First-principles data

At the HSE level, Ni at the Zn position in AlGaZn3Se6 (space group R3) shows a (0/1−) acceptor level above the valence band of 1.82 eV and a (0/1−) acceptor level below the conduction band of 0.76 eV. At the DD-RSH-CAM level, a vacancy on the O sublattice in Zr7Sr2O16 (space group R-3) (6c lattice site at (0, 0, 0.43) in reduced coordinates) shows a (2+/0) transition level above the valence band of 5.05 eV and a (2+/0) transition level below the conduction band of 1.78 eV. According to HSE, Cl at the O position in aragonite calcium carbonate (space group Pnma) (4c lattice site at (0.1, 0.25, 0.58) in reduced coordinates) has a (1+/1−) transition level above the valence band of 3.36 eV and a (1+/1−) transition level below the conduction band of 2.86 eV. At the HSE level, a N-on-Mo antisite defect in rocksaline MoMgN2 shows a (0/1−) acceptor level above the valence band of 0.06 eV, a (0/1−) acceptor level below the conduction band of 1.18 eV, a (1−/2−) double acceptor level above the valence band of 0.90 eV and a (1−/2−) double acceptor level below the conduction band of 0.34 eV. According to DD-RSH-CAM, N at the Sb position in GaPt2Zr2Sb (space group I-42d) has a (3−/4−) transition level above the valence band of 1.20 eV and a (3−/4−) transition level below the conduction band of 0.02 eV. At the r²SCAN+rVV10 with HSE06 band edges level, In at the Cd position in CdHgTe2 (space group P-4m2) (remark: further charges may be stable) shows a (1+/0) donor level above the valence band of 0.72 eV and a (1+/0) donor level below the conduction band of 0.00 eV. At the HSE level, Si at the Ga position in Ga5P3Se3 (space group Pmm2) (Wyckoff site 1a, x = 0, y = 0, z = 0) shows a (1+/0) donor level above the valence band of 1.57 eV and a (1+/0) donor level below the conduction band of 0.03 eV. At the r²SCAN with HSE06 band edges level, interstitial Y in M-yttrium orthotantalate (space group C2/c) shows a (2−/3−) triple acceptor level above the valence band of 5.37 eV and a (2−/3−) triple acceptor level below the conduction band of 0.34 eV. At the r²SCAN+rVV10 with HSE06 band edges level, Cl at the S position in DyRbS2 (space group R-3m) (remark: 4f levels left out) shows a (1+/0) donor level above the valence band of 3.13 eV and a (1+/0) donor level below the conduction band of 0.06 eV. At the r²SCAN level, Ni at the Al position in amorphous Al3NO3 (site-averaged) (remark: the same calculation in HSE06 failed its lab check in oxides; a learned potential made the glass) shows a (1+/0) donor level above the valence band of 0.27 eV, a (0/1−) acceptor level above the valence band of 1.34 eV and a (1−/2−) double acceptor level above the valence band of 3.73 eV. At the DD-RSH-CAM level, a vacancy on the Se sublattice in Sr4Se3S (space group P4/mmm) (1c lattice site at (0.5, 0.5, 0) in reduced coordinates) (remark: further charges may be stable) shows a (2+/1+) double donor level above the valence band of 1.93 eV, a (2+/1+) double donor level below the conduction band of 1.86 eV, a (1+/0) donor level above the valence band of 3.08 eV and a (1+/0) donor level below the conduction band of 0.71 eV. According to r²SCAN+rVV10 with HSE06 band edges, Bi on Al's site in Al2BiSb (space group I-42d) (remark: further charges may be stable) has a (1+/0) donor level above the valence band of 0.51 eV and a (1+/0) donor level below the conduction band of 0.76 eV. According to r²SCAN with HSE06 band edges, Co at the Ca position in Ca4AsPO (space group I4mm) (site 4b, x/a = 0, y/b = 0.5, z/c = 0.17) (remark: further charges may be stable) has a (0/1−) acceptor level above the valence band of 0.98 eV and a (0/1−) acceptor level below the conduction band of 1.05 eV. According to HSE, a N-on-B antisite defect in Sr2BN2F (space group Pnma) (remark: further charges may be stable) has a (2+/0) transition level above the valence band of 1.31 eV, a (2+/0) transition level below the conduction band of 2.43 eV, a (0/1−) acceptor level above the valence band of 3.26 eV and a (0/1−) acceptor level below the conduction band of 0.48 eV. At the HSE level, Ir at the Al position in amorphous Al2O3 (site-averaged) (remark: this method failed its lab check; a learned potential made the glass) shows a (1−/2−) double acceptor level above the valence band of 4.22 eV, a (1−/2−) double acceptor level below the conduction band of 1.24 eV, a (0/2−) transition level above the valence band of 3.94 eV and a (0/2−) transition level below the conduction band of 1.52 eV. At the r²SCAN level, P at the Hf position in amorphous HfSiO4 (site-averaged) (remark: the same calculation in HSE06 failed its lab check; a learned potential made the glass) shows a (1+/0) donor level above the valence band of 3.79 eV, a (0/1−) acceptor level above the valence band of 1.97 eV and a (1+/1−) transition level above the valence band of 2.88 eV. According to DD-RSH-CAM, a vacancy on the Ga sublattice in SnGa4Sb2Se (space group I-42m) has a (1−/2−) double acceptor level above the valence band of 0.64 eV and a (1−/2−) double acceptor level below the conduction band of 0.11 eV. At the r²SCAN+rVV10 with HSE06 band edges level, a vacancy on the H sublattice in TlLiHPO3 (space group C2) shows a (1+/1−) transition level above the valence band of 3.01 eV, a (1+/1−) transition level below the conduction band of 2.13 eV, a (1−/2−) double acceptor level above the valence band of 4.81 eV, a (1−/2−) double acceptor level below the conduction band of 0.33 eV, a (2−/3−) triple acceptor level above the valence band of 4.93 eV and a (2−/3−) triple acceptor level below the conduction band of 0.21 eV. At the HSE level, P at the N position in c-trizirconium tetranitride (space group I-43d) shows a (2+/0) transition level above the valence band of 0.61 eV and a (2+/0) transition level below the conduction band of 0.95 eV. According to HSE, interstitial O in ZnMg2O3 (space group Cmc21) has a (1+/0) donor level above the valence band of 0.53 eV, a (1+/0) donor level below the conduction band of 3.77 eV, a (0/2−) transition level above the valence band of 3.50 eV and a (0/2−) transition level below the conduction band of 0.80 eV. According to r²SCAN with HSE06 band edges, Mn at the Dy position in DyRbO2 (space group R-3m) (remark: 4f levels left out) has a (0/1−) acceptor level above the valence band of 2.93 eV and a (0/1−) acceptor level below the conduction band of 2.15 eV. At the HSE level, F at the Se position in Bi2AgSe3Cl (space group P21/m) (crystallographic site 2e, x/a = 0.69, y/b = 0.25, z/c = 0.59) shows a (1+/0) donor level above the valence band of 1.10 eV and a (1+/0) donor level below the conduction band of 0.00 eV. At the HSE level, a H interstitial in ZrHf7O16 (space group P1) shows a (1+/1−) transition level above the valence band of 3.99 eV and a (1+/1−) transition level below the conduction band of 1.92 eV. According to r²SCAN+rVV10 with HSE06 band edges, Cl at the S position in Sr4SeS3 (space group C2/m) (2d position, fractional coordinates 0, 0.5, 0.5) has a (1+/0) donor level above the valence band of 3.22 eV and a (1+/0) donor level below the conduction band of 0.05 eV.